Task: estimate the r²SCAN result for BaCaLa2Co in P4/mmm, tetragonal.
Answer: magnitude of CQ(Ca) 5.49 MHz, frequency of the uppermost Ca NQR line 1.18 MHz, Vzz(La) 3.52 ×10²¹ V/m², lanthanum electric field gradient (EFG) asymmetry parameter 0.46, magnitude of CQ(La) 17.5 MHz and frequency of the uppermost La NQR line 3.67 MHz

Task: estimate the r²SCAN result for CuScSnTeSe2 in Cmcm, orthorhombic.
Answer: magnitude of CQ(Sc) 6.50 MHz, frequency of the uppermost Sc NQR line 1.39 MHz, Vzz(Sn) 4.41 ×10²¹ V/m², tin electric field gradient (EFG) asymmetry parameter 0.20, Vzz(Te) 14.0 ×10²¹ V/m² and tellurium electric field gradient (EFG) asymmetry parameter 0.77

Q: What does r2SCAN+rVV10 give for CsErZnSe3 in Cmcm, orthorhombic?
A: The magnitude of CQ(Zn) is 10.9 MHz and the frequency of the uppermost Zn NQR line is 3.23 MHz.

Q: What does r2SCAN+U give for BaCr2(P2O7)2 in P-1, triclinic?
A: The magnitude of CQ(Cr) is 1.94 MHz and the frequency of the uppermost Cr NQR line is 1.03 MHz.

Task: estimate the r²SCAN result for MnPd5Al in P4/mmm, tetragonal.
Answer: magnitude of CQ(Al) 1.58 MHz and frequency of the uppermost Al NQR line 0.475 MHz

Q: What does r2SCAN+U give for melilite-type Ba2MnSi2O7?
A: The magnitude of CQ(Mn) is 47.3 MHz, the frequency of the uppermost Mn NQR line is 14.2 MHz, the Vzz(Si) is 3.38 ×10²¹ V/m² and the silicon electric field gradient (EFG) asymmetry parameter is 0.75.

Q: What does r²SCAN give for Ti4GaSb in P4/mcc, tetragonal?
A: The magnitude of CQ(Ga) is 27.5 MHz, the frequency of the uppermost Ga NQR line is 13.7 MHz, the Vzz(Sb) is 25.9 ×10²¹ V/m², the antimony electric field gradient (EFG) asymmetry parameter is 0.00, the magnitude of CQ(Sb) is 340 MHz and the frequency of the uppermost Sb NQR line is 102 MHz.

Task: estimate the r²SCAN result for Cu4HfS4 in I-42m.
Answer: magnitude of CQ(S) 3.89 MHz and frequency of the uppermost S NQR line 1.95 MHz

Task: estimate the r²SCAN result for La2Ir2In in Immm, orthorhombic.
Answer: magnitude of CQ(In) 327 MHz and frequency of the uppermost In NQR line 53.7 MHz

Task: estimate the r2SCAN+U result for CaCuP2O7 in P-1, triclinic.
Answer: magnitude of CQ(Cu) 95.6 MHz and frequency of the uppermost Cu NQR line 47.9 MHz

Task: estimate the r²SCAN result for ZnInSn in P-1, triclinic.
Answer: magnitude of CQ(In) 105 MHz, frequency of the uppermost In NQR line 17.3 MHz, Vzz(Sn) -1.81 ×10²¹ V/m² and tin electric field gradient (EFG) asymmetry parameter 0.38

Task: estimate the r²SCAN result for Sr2LaAl9 in R-3m, rhombohedral.
Answer: magnitude of CQ(La) 23.4 MHz and frequency of the uppermost La NQR line 5.00 MHz